Hf5Co2Ir (No. 140) | r2SCAN meta-GGA | energy above the ground-state hull: 87 meV atom⁻¹ | cohesive energy E_c: 6.47 eV atom⁻¹ | total DOS at the Fermi energy: 0.75 per eV per atom | band-structure Sommerfeld coefficient γ_band: 14.08 mJ/(mol K²) | calculated density: 13.95 g/cm^3 | formation energy with SOC: -0.437 eV atom⁻¹
Sr2MgAg3As4 (No. 115) | r2SCAN meta-GGA | energy above the ground-state hull: 82 meV atom⁻¹ | cohesive energy E_c: 3.17 eV atom⁻¹ | total DOS at the Fermi energy: 0.13 per eV per atom | band-structure Sommerfeld coefficient γ_band: 3.1 mJ/(mol K²) | calculated density: 6.05 g/cm^3